CuCoF$_6$ (C2/m)
functional: r2SCAN+U
unit cell volume: 388.5 Å³
number of formula units Z: 4